Simulation summary

- PbGeSi4N8 (space group #6): PET-MAD-S 1.6 (machine-learned potential) volume of the conventional unit cell 165.2 Å³, number of formula units Z 1, volume per atom 11.80 Å³
- ScAl2As3 (space group #187): DFT (PBE) unit-cell volume (Z = 1) 116.0 Å³
- LiFeVO4 (space group Cmcm): DFT (r2SCAN) conventional cell volume (Z = 4) 302.7 Å³, volume per atom 10.81 Å³
- Cd2Hg2STe3 (space group #156): DFT (LDA) unit-cell volume 248.6 Å³, number of atoms in the cell 8, volume per atom 31.07 Å³